Calculated properties

Formula, Symmetry, System, Functional, Lowest optical-branch frequency at the BZ center (negative for an imaginary mode) [cm^-1]
Al2S3, No. 60, -, DFT (r2SCAN), 124.5
AuLaPbSeTe2, No. 63, in the PbLaAgSeTe2 lattice, DFT (r2SCAN), -42.94